Simulation summary

We ran DFT (r2SCAN) on NaPbTi2O6 (No. 15) and found that its absorption of a small sphere in water (400 to 700 nm) is 3.1 μm²/μm³ and its absorption of a small sphere in water (700 to 1350 nm) is 0.16 μm²/μm³.

We ran DFT (r2SCAN) on Ni4Cu9Al11 (No. 65) and found that its absorption of a small sphere in water (400 to 700 nm) is 11 μm²/μm³ and its absorption of a small sphere in water (700 to 1350 nm) is 4.4 μm²/μm³.

When InSnSb (No. 160) is calculated with r²SCAN+rVV10, the absorption of a small sphere in water (400 to 700 nm) is 9.0 μm²/μm³ and the absorption of a small sphere in water (700 to 1350 nm) is 2.4 μm²/μm³.

We ran r²SCAN+rVV10 on Zr4Te5Se (No. 12) and found that its absorption of a small sphere in water (400 to 700 nm) is 20 μm²/μm³ and its absorption of a small sphere in water (700 to 1350 nm) is 4.2 μm²/μm³.

When Ta2Rh5Ge (No. 55) is calculated with DFT (r2SCAN), the absorption of a small sphere in water (400 to 700 nm) is 6.5 μm²/μm³ and the absorption of a small sphere in water (700 to 1350 nm) is 3.3 μm²/μm³.

When CaLa2Rh4Sn3 (No. 115) is calculated with DFT (r2SCAN), the absorption of a small sphere in water (400 to 700 nm) is 16 μm²/μm³ and the absorption of a small sphere in water (700 to 1350 nm) is 6.9 μm²/μm³.

When Zr2TaC3 (No. 62) is calculated with DFT (r2SCAN), the absorption of a small sphere in water (400 to 700 nm) is 11 μm²/μm³ and the absorption of a small sphere in water (700 to 1350 nm) is 14 μm²/μm³.

When Hf3Pt12Cu (No. 123) is calculated with DFT (r2SCAN), the absorption of a small sphere in water (400 to 700 nm) is 9.4 μm²/μm³ and the absorption of a small sphere in water (700 to 1350 nm) is 3.4 μm²/μm³.

We ran DFT (r2SCAN) on Zr2TaIr3 (Immm) and found that its absorption of a small sphere in water (400 to 700 nm) is 9.2 μm²/μm³ and its absorption of a small sphere in water (700 to 1350 nm) is 4.2 μm²/μm³.

When BaTa2As2 (I4/mmm) is calculated with DFT (r2SCAN), the absorption of a small sphere in water (400 to 700 nm) is 12 μm²/μm³ and the absorption of a small sphere in water (700 to 1350 nm) is 9.3 μm²/μm³.

We ran DFT (r2SCAN) on SrAg2Sn2 (No. 12) and found that its absorption of a small sphere in water (400 to 700 nm) is 17 μm²/μm³ and its absorption of a small sphere in water (700 to 1350 nm) is 11 μm²/μm³.

When cubic CuIr2S4 is calculated with DFT (r2SCAN), the absorption of a small sphere in water (400 to 700 nm) is 7.5 μm²/μm³ and the absorption of a small sphere in water (700 to 1350 nm) is 6.7 μm²/μm³.

We ran DFT (r2SCAN) on Zr5Si3Sb (No. 193) and found that its absorption of a small sphere in water (400 to 700 nm) is 13 μm²/μm³ and its absorption of a small sphere in water (700 to 1350 nm) is 4.5 μm²/μm³.

We ran DFT (r2SCAN) on CaZnSn (No. 62) and found that its absorption of a small sphere in water (400 to 700 nm) is 10 μm²/μm³ and its absorption of a small sphere in water (700 to 1350 nm) is 2.9 μm²/μm³.

We ran DFT (r2SCAN) on BaNi5P3 (No. 63) and found that its absorption of a small sphere in water (400 to 700 nm) is 23 μm²/μm³ and its absorption of a small sphere in water (700 to 1350 nm) is 5.9 μm²/μm³.

When VNi2Rh (No. 59) is calculated with DFT (r2SCAN), the absorption of a small sphere in water (400 to 700 nm) is 6.3 μm²/μm³ and the absorption of a small sphere in water (700 to 1350 nm) is 2.1 μm²/μm³.

When Mo2As3 (No. 12) is calculated with DFT (r2SCAN), the absorption of a small sphere in water (400 to 700 nm) is 8.7 μm²/μm³ and the absorption of a small sphere in water (700 to 1350 nm) is 4.5 μm²/μm³.

We ran DFT (r2SCAN) on Mg4PdGa3 (Pmm2) and found that its absorption of a small sphere in water (400 to 700 nm) is 11 μm²/μm³ and its absorption of a small sphere in water (700 to 1350 nm) is 2.7 μm²/μm³.

When Sr2Ru2CP2 (No. 12) is calculated with DFT (r2SCAN), the absorption of a small sphere in water (400 to 700 nm) is 15 μm²/μm³ and the absorption of a small sphere in water (700 to 1350 nm) is 8.4 μm²/μm³.

We ran DFT (r2SCAN) on AuAs2 (C2/c) and found that its absorption of a small sphere in water (400 to 700 nm) is 10 μm²/μm³ and its absorption of a small sphere in water (700 to 1350 nm) is 6.9 μm²/μm³.

When BaCa2Pd (No. 63) is calculated with DFT (r2SCAN), the absorption of a small sphere in water (400 to 700 nm) is 43 μm²/μm³ and the absorption of a small sphere in water (700 to 1350 nm) is 7.0 μm²/μm³.